Computed values

Calculations on tetragonal AgCu2PbSe4 (space group No. 121) with r²SCAN yield a cell volume V (16 atoms) of 393.6 Å³. With r2SCAN+rVV10, we obtain for orthorhombic MnCrTe2Br (space group No. 62) a cell volume V of 525.4 Å³ and a number of formula units Z of 4. Calculations on tetragonal FrCuBr3 (space group No. 139) with r2SCAN+rVV10 yield a cell volume V of 608.0 Å³ and a number of atoms in the cell of 20. Calculations on tetragonal HfCoCuSi2 (space group No. 119) with MACE-MPA-0 (machine-learned potential) yield a cell volume V (10 atoms) of 137.5 Å³.